DFT results

zinc-blende SnC (space group F-43m)
functional: MACE-MPA-0 (machine-learned potential)
unit-cell volume (Z = 4): 128.5 Å³

GePt2SiTa2 (space group Pm)
functional: HSE
unit-cell volume (6 atoms): 94.19 Å³

Al3Si2Y2 (space group C2/m)
functional: LDA
unit-cell volume: 253.7 Å³
number of formula units Z: 2

Co7Hf5MgNbSb8Ti (space group R3m)
functional: r²SCAN
unit-cell volume (hexagonal axes): 1288 Å³
number of formula units Z: 3

STe (space group P6_3/mmc)
functional: GGA-PBEsol
unit-cell volume (4 atoms): 87.97 Å³
volume per atom: 21.99 Å³

Ca3Al2TiSi3O13F2 (space group P-1)
functional: r²SCAN
unit-cell volume: 529.0 Å³
number of formula units Z: 2

AlMoS5Zr (space group R3m)
functional: r2SCAN+rVV10
unit-cell volume (hexagonal axes, Z = 24): 3763 Å³
volume per atom: 19.60 Å³

Si2Sn (space group I4/mmm)
functional: LDA
unit-cell volume: 112.6 Å³
number of atoms in the cell: 6

ClCuLaN (space group R3m)
functional: revPBE
unit-cell volume (hexagonal axes): 294.0 Å³
number of formula units Z: 3
volume per atom: 24.50 Å³

NbSe6Sn3Ta2 (space group P-62m)
functional: HSE
unit-cell volume (Z = 1): 281.2 Å³

lanthanum tritelluride (space group Cmcm)
functional: LAK
unit-cell volume (16 atoms): 562.7 Å³
volume per atom: 35.17 Å³

Ba2O6ScV (space group Fm-3m)
functional: GGA-PBEsol
unit-cell volume (40 atoms): 512.4 Å³